We ran r2SCAN+rVV10 on a cubic lanthanum monosulfide (100)/rhombohedral copper gallium oxide (01-12) junction and found that its smallest cross-interface atomic separation is 2.43 angstrom and its potential step due to the interface dipole is -2.32 eV.

When a (1 0 0)-oriented surface of HfTeSe in C2/m, #12 (Te termination above Se) is calculated with r2SCAN+rVV10, the energy per unit area to cleave the crystal is 19.7 meV Å⁻² and the mean tensile surface stress (τ11 + τ22)/2 is 0.0 N/m.

We ran r2SCAN+U+rVV10 shifted to the HSE06 gap on C2H6CoO6 in P2_1/c, #14 and found that its n(589 nm) at 40° from c is 1.57, its refractive index nb at 589 nm is 1.57 and its n(589 nm) at 33° from the a axis is 1.64.

We ran r²SCAN on V5P3N in P6_3/mcm, #193 and found that its ΔEf is -0.93 eV/atom.